DFT results

In the lab, FeTiO3 (R-3) shows a formation enthalpy of -1232 kJ/mol, or -2.5538 eV/atom (ilmenite, 298 K). At the r2SCAN+rVV10 level, ilmenite FeTiO3 (space group R-3) shows a ΔH$_{f}$ of -2.6 eV per atom.